Calculated properties

Task: estimate the DFT-r2SCAN result for HgCa2SrF8 (space group No. 47).
Answer: Hg 5d orbital occupancy per atom 9.9, occupied Hg 5d band centre relative to the VBM -3.24 eV, F 2p orbital occupancy per atom 5.8 and occupied F 2p band centre relative to the VBM -1.76 eV

Task: estimate the DFT-r2SCAN result for Au2NiLa6N (space group No. 14).
Answer: Au 5d orbital occupancy per atom 9.5, centre of gravity of the occupied Au 5d states with respect to the Fermi energy -4.98 eV, N 2p orbital occupancy per atom 3.9 and centre of gravity of the occupied N 2p states with respect to the Fermi energy -3.13 eV

Task: estimate the DFT-r2SCAN result for Ag2CeGe2 (space group No. 139).
Answer: Ge 4s orbital occupancy per atom 1.4, centre of gravity of the occupied Ge 4s states with respect to the Fermi energy -9.08 eV, Ge 4p orbital occupancy per atom 3.1 and centre of gravity of the occupied Ge 4p states with respect to the Fermi energy -3.16 eV

Task: estimate the DFT-r2SCAN result for AuSrF6 (space group No. 2).
Answer: Au 5d orbital occupancy per atom 8.3, occupied Au 5d band centre relative to the VBM -4.76 eV, F 2p orbital occupancy per atom 5.6 and occupied F 2p band centre relative to the VBM -3.26 eV

Q: What does DFT-r2SCAN give for Sn2CuPd4La (space group No. 166)?
A: The La 5d orbital occupancy per atom is 2.0, the centre of gravity of the occupied La 5d states with respect to the Fermi energy is -2.07 eV, the La 4f orbital occupancy per atom is 0.2, the centre of gravity of the occupied La 4f states with respect to the Fermi energy is -1.85 eV, the Pd 4d orbital occupancy per atom is 9.4 and the centre of gravity of the occupied Pd 4d states with respect to the Fermi energy is -3.31 eV.

Q: What does r2SCAN+rVV10 give for ordered FrBr0.4Cl0.6 (space group No. 12)?
A: The Br 4p orbital occupancy per atom is 5.8, the occupied Br 4p band centre relative to the VBM is -0.29 eV, the Cl 3p orbital occupancy per atom is 5.8 and the occupied Cl 3p band centre relative to the VBM is -0.43 eV.

Q: What does DFT-r2SCAN give for Cd2B2O5 (space group No. 2)?
A: The Cd 4d orbital occupancy per atom is 9.9, the occupied Cd 4d band centre relative to the VBM is -6.06 eV, the B 2p orbital occupancy per atom is 1.1, the occupied B 2p band centre relative to the VBM is -4.64 eV, the O 2p orbital occupancy per atom is 5.1 and the occupied O 2p band centre relative to the VBM is -2.88 eV.

Task: estimate the DFT-r2SCAN result for ordered In3.75Ga0.25Sn (space group No. 123).
Answer: In 5s orbital occupancy per atom 1.3, centre of gravity of the occupied In 5s states with respect to the Fermi energy -4.45 eV, In 5p orbital occupancy per atom 1.7, centre of gravity of the occupied In 5p states with respect to the Fermi energy -3.83 eV, Ga 4s orbital occupancy per atom 1.4 and centre of gravity of the occupied Ga 4s states with respect to the Fermi energy -4.89 eV